Simulation summary

compound & space group & system & functional & E$_{form}$ [eV per atom] \\
\hline
Ba$_{2}$ScTaO$_{6}$ & P4/mmm, no. 123 & P4/mmm order with 67% unlike pairs & PBEsol & -3.31 \\
Bi$_{3}$TeI & R3m, no. 160 & - & r2SCAN+rVV10 & -0.23 \\